Q: What does r2SCAN with HSE06 band edges give for N$_{\mathrm{O}}$ in hexagonal BBa$_3$O$_3$P [#194] (remark: further charges may be stable)?
A: The E$_{CBM}$ - E(0/−) is 1.66 eV.

Q: What does r2SCAN with HSE06 band edges give for N$_{\mathrm{O}}$ in triclinic Li$_4$O$_5$W [#2] (atomic position 2i: 0.17, 0.81, 0.57)?
A: The E$_{CBM}$ - E(3+/2+) is 4.01 eV.

Task: estimate the r2SCAN with HSE06 band edges result for O$_{\mathrm{i}}$ in orthorhombic LaO$_9$Ta$_3$ [#62].
Answer: E$_{CBM}$ - E(2+/+) 4.28 eV, E(+/0) - E$_{VBM}$ 1.10 eV, E$_{CBM}$ - E(+/0) 3.19 eV, E(0/2−) - E$_{VBM}$ 1.56 eV and E$_{CBM}$ - E(0/2−) 2.73 eV

Task: estimate the r2SCAN with HSE06 band edges result for Ni$_{\mathrm{Li}}$ in cubic F$_6$GaK$_2$Li [#225] (remark: further charges may be stable).
Answer: E$_{CBM}$ - E(3+/2+) 8.24 eV, E$_{CBM}$ - E(2+/+) 7.65 eV, E(+/0) - E$_{VBM}$ 6.88 eV and E$_{CBM}$ - E(+/0) 2.15 eV

Q: What does r2SCAN with HSE06 band edges give for interstitial H in TlTaS3 [Pnma]?
A: The E$_{CBM}$ - E(+/0) is 0.00 eV.

Task: estimate the DD-RSH-CAM result for Ag$_{\mathrm{i}}$ in 3C-silicon carbide [#216] (remark: further charges may be stable).
Answer: E$_{CBM}$ - E(+/0) 0.04 eV

Q: What does r2SCAN with HSE06 band edges give for Fe$_{\mathrm{Ga}}$ in hexagonal Ca$_6$GaN$_5$ [#193] (remark: further charges may be stable)?
A: The E$_{CBM}$ - E(2+/+) is 1.53 eV.

Q: What does r2SCAN with HSE06 band edges give for O$_{\mathrm{i}}$ in monoclinic yttrium pentaphosphate [#15]?
A: The E$_{CBM}$ - E(2+/+) is 7.34 eV, the E(+/0) - E$_{VBM}$ is 1.88 eV, the E$_{CBM}$ - E(+/0) is 5.61 eV, the E(0/−) - E$_{VBM}$ is 2.50 eV and the E$_{CBM}$ - E(0/−) is 4.99 eV.